{"formula": "Cu8Ti", "sg": "I4/mmm", "xc": "EAM (force field)", "unit-cell volume (18 atoms) [Å³]": 223.9, "volume per atom [Å³]": 12.44}